Computed values

crystal & space group & method & remark & result \\
\hline
Pt3Au2Cu & P-3m1, No. 164 & r2SCAN & - & unit-cell volume 92.63 Å³; number of atoms in the cell 6 \\
InTa2N2 & P-3, No. 147 & r2SCAN & - & unit cell volume (75 atoms) 1066 Å³; volume per atom 14.21 Å³ \\
Cs4Na2Cu4CoAlF24 & P1, No. 1 & r2SCAN+U & - & unit cell volume (Z = 1) 538.6 Å³ \\
Y2B2Cl & P-6m2, No. 187 & r2SCAN & - & unit cell volume 78.50 Å³; number of atoms in the cell 5 \\
Cs2CaPb2Te4 & C2/m & PBEsol & - & unit-cell volume 709.3 Å³; number of formula units Z 2 \\
LiTiCl4 & C2, No. 5 & r2SCAN+rVV10 & - & cell volume (24 atoms) 513.6 Å³ \\
Ta5NbC4 & P4/m & BEEF-vdW & - & unit cell volume 121.9 Å³; number of atoms in the cell 10 \\
double perovskite Cs2CuSbCl6 & - & r2SCAN+rVV10 & - & cell volume (40 atoms) 1097 Å³; volume per atom 27.42 Å³ \\
C10H14O2 & P2_1/c, No. 14 & r2SCAN+rVV10 & - & cell volume V (Z = 2) 431.1 Å³ \\
Pt2MnAl & I4/mmm, No. 139 & r2SCAN & - & unit-cell volume 116.1 Å³; number of formula units Z 2 \\
V2Pt & Fmmm, No. 69 & MEAM (force field) & - & cell volume V (12 atoms) 170.1 Å³; volume per atom 14.18 Å³ \\
CaFe4O8 & R-3m, No. 166 & PET-OMat-S (machine-learned potential) & - & unit-cell volume (hexagonal axes, Z = 3) 472.8 Å³ \\
La2Ni2O5 & C2/c, No. 15 & PBEsol & doubtful & unit cell volume 434.8 Å³; number of atoms in the cell 36; volume per atom 12.08 Å³ \\
Se2Te & C2, No. 5 & r2SCAN+rVV10 & - & unit cell volume (Z = 2) 173.4 Å³ \\
ilmenite MgTiO3 & - & MACE-MPA-0 (machine-learned potential) & - & unit cell volume (hexagonal axes, Z = 6) 319.1 Å³ \\
Hf2Ta2C3 & C2/m, No. 12 & PET-OMAD-S (machine-learned potential) & - & unit cell volume 182.9 Å³; number of formula units Z 2 \\
TlVCl3 & Pm-3m, No. 221 & r2SCAN+U & - & unit-cell volume (5 atoms) 123.2 Å³ \\
CoFePdNi & P2/m & SevenNet-0 (machine-learned potential) & - & unit cell volume (Z = 1) 48.89 Å³ \\
K2SeO4 & I4/mmm, No. 139 & r2SCAN & - & unit cell volume (14 atoms) 189.7 Å³ \\
ZrMoN & P3m1 & LDA & - & cell volume V (Z = 1) 40.78 Å³ \\
HfW & Cmmm & MACE-MPA-0 (machine-learned potential) & - & conventional cell volume (Z = 2) 73.83 Å³ \\
scheelite-type BaMoO4 & - & r2SCAN & - & cell volume V (Z = 4) 402.7 Å³ \\
MgTi3Pd12 & P4/mmm, No. 123 & r2SCAN & - & volume of the unit cell (Z = 1) 238.1 Å³ \\
HfTi2In & P4/mmm, No. 123 & BEEF-vdW & - & cell volume V 77.62 Å³; number of formula units Z 1 \\